1. PtYBa2O6 [Fm-3m]: r2SCAN logarithmic volume derivative of the magnetic moment 0.12, bulk modulus under hydrostatic loading 148 GPa
2. YbFeB4 [Pbam]: r2SCAN zz component of the Fe electric-field-gradient tensor in its principal axis system 2.63 ×10²¹ V/m², asymmetry parameter of the electric field gradient at Fe 0.32
3. V2Ni3S8 [Pbam]: r2SCAN average Ni Bader charge 0.55 e, average V Bader charge 1.55 e, average S Bader charge -0.59 e
4. Y2Ni15Ir2 [R-3m]: r2SCAN mean Bader atomic volume of yttrium 13.9 Å³, mean Bader atomic volume of nickel 12.0 Å³, mean Bader atomic volume of iridium 16.9 Å³
5. BaGe3O4 [P-62c], +0.8% biaxial strain in the (10-10) plane: PET-OMat-S (machine-learned potential) elastic strain energy 1.034 meV atom⁻¹, direction-averaged in-plane stress σ_ip (positive for tension) 0.647 GPa
6. monoclinic ZrO2, Mg_Zr–Sr_Zr: HSE06 (remark: the host may rearrange around Mg_Zr–Sr_Zr(-2)) net spin magnetic moment m_s at defect charge -2 0 Bohr magnetons
7. GaScCa2S5 [Cmc2_1]: r2SCAN optical dielectric constant 5.76, lattice contribution to the permittivity ε_latt 10.2, index of refraction (n) 2.40, birefringence δ 0.083, below-bandgap Fresnel reflectance 0.170, electronic contribution to the polarizability 27.8 Å³ per formula unit
8. PdTiSi2 [P4/mmm], +1% biaxial strain in the (001) plane: MACE-MPA-0 (machine-learned potential) cell volume per atom 14.1 Å^3/atom
9. PdRb2C2 [P-3m1]: r2SCAN average Rb Bader charge 0.78 e, average Pd Bader charge -0.28 e, average C Bader charge -0.64 e
10. Ag2CoI4 [I-42m]: r2SCAN+U+rVV10 paramagnetic Curie temperature θ_p -12 K
11. ZnAu3Sc4 [R-3m]: r2SCAN formation energy -0.75 eV atom⁻¹
12. Ce2LiHO3 [Immm]: r2SCAN+U and HSE06 highest infrared-active longitudinal optical mode frequency 1422 1/cm
13. orthorhombic SrGe2: r2SCAN electron mass parallel to the c-axis 0.22 m_0, conduction-band effective mass along b 0.57 m_0, effective mass of electrons along the crystallographic a axis 1.7 m_0
14. Zr5Co4 [C2/m]: r2SCAN average Zr Bader charge 1.23 e, average Co Bader charge -1.54 e
15. HfSrS3 [R-3]: MACE-MPA-0 (machine-learned potential) G_H 19.38 GPa, E_VRH 52.06 GPa, C11 95.07 GPa, C12 55.01 GPa, C13 33.92 GPa, C33 72.62 GPa
16. ZrCo2Ge2 [I4/mmm]: MACE-MPA-0 (machine-learned potential) C44 84.95 GPa, maximum zone-centre vibrational frequency of the computational cell 293.8 1/cm, Voigt-Reuss-Hill Poisson ratio ν_VRH 0.318, polycrystalline longitudinal sound velocity 5.857 km/s, isotropic aggregate V_S 3.026 km/s, θ_D from elastic constants 412.1 K